DFT results

SrCaPbSe$_3$ (I4mm), temperature: 600, bands: hse06, carriers: electrons, doping: 19 / AMSET without the carriers' screening of phonons (r2SCAN's bands fitted to HSE06's, with spin-orbit coupling) / Seebeck coefficient calculated with AMSET at 600 K and an electron concentration of 10¹⁹ cm⁻³: -311 uV/K / peak n-type thermoelectric power factor S²σ at 600 K from AMSET: 8.9 μW/(cm K²) / maximum n-type power factor along the best axis at 600 K (AMSET): 13.3 μW/(cm K²) / n-type power factor anisotropy at 600 K (AMSET, best-axis peak over worst-axis value at the same doping): 793.8 / peak n-type ZT at 600 K with an assumed lattice thermal conductivity: 0.43